Compound, Theory, Remark, Result
P6422 TaSi2(0001) on P-3m1 La2O2Se(0001), r2SCAN+rVV10, this method failed a lab check: work of separation, separation work 1.56 J/m^2
Pm-3m LaPd3(111) on Im-3m Na(111), r2SCAN+rVV10, -, separation work 1.42 J/m^2; shortest nearest-neighbor distance across the interface 2.89 Å; contact potential difference Φ(film) − Φ(substrate) 0.986 eV